DFT results

PtRu3 [Pm-3m]
functional: DFT-PBEsol
conventional cell volume (Z = 1): 54.84 Å³

PbGe2Si5 [P3m1]
functional: MS1
conventional cell volume: 182.0 Å³
number of atoms in the cell: 8